DFT results

Formula, Space group, System, Functional, Remark, Magnetization M [μ_B/atom]
Rb3CeY2S6, C2/m, -, r2SCAN+rVV10, -, 0.08
ZrMnPd6, P4/mmm, -, r2SCAN, -, 0.00
SnGaMn, I4/mmm, -, r2SCAN, -, 0.00
PuLaCaN3, P21/m, -, r2SCAN, -, 0.67
Sc4TiN5, I4/m, -, r2SCAN, -, 0.00
CuGeF6, P-1, -1.5% biaxial strain in the (001) plane, PBEsol, -, 0.12
ZnBeSi2N4, Pc, -, r2SCAN, -, 0.00
KCoO2, P4/nmm, -1% biaxial strain in the (001) plane, B3LYP, not the ground state, 1.00
ZrTiNb3, Cmcm, -, r2SCAN, -, 0.00
PtPo7O16, C2, -, r2SCAN, -, 0.00
Mo4W5Ta3, C2/m, -, PBEsol, -, 0.00
KFeP2O7, P21/c, -, r2SCAN+U, -, 0.00
Ti2PtO6, P2/m, -, r2SCAN, -, 0.00
CoNi5S8, F-43m, -, r2SCAN, -, 0.04
Pt3Pd12Ir, P4/mmm, -, r2SCAN, -, 0.24
GaCrO3, C2/c, -, r2SCAN+U, -, 0.00
Cu2HgSiS4, I-4, -, HSE06, -, 0.00
PtTi2Te4, R-3m, -, r2SCAN+rVV10, -, 0.00
ThBiNd2LaO4Te, P4mm, -, HSE06, 4f moments left out, 0.00
Zn2La3, P4/mmm, -, r2SCAN, -, 0.00
PdCa2SrBa, P4/mmm, -, r2SCAN, -, 0.11
UNaBr4, C2/m, -, r2SCAN+rVV10, -, 0.50
MnFe2Al3, P4/mmm, at 12 GPa, HLE17, -, 0.94
C4H12CuN2O4, P21/c, 1 GPa, optB86b-vdW+U, -, 0.04
HfRb2O3, Cmcm, -, r2SCAN0, -, 0.00
Al3Ni2Li2, I4/mmm, -, r2SCAN, -, 0.00
K2CeMnO4, P2/m, -, r2SCAN+U, -, 0.00
SnAlCaN3, R3m, -, HSE06, -, 0.00
FeMnSb, Pnma, -, r2SCAN, -, 1.34
SnCrO4, C2/m, -, r2SCAN+U, -, 0.33
RbCeSe2, P63/mmc, -, r2SCAN+rVV10, -, 0.00
ZnPd12Fe3, P4/mmm, -, r2SCAN, -, 0.86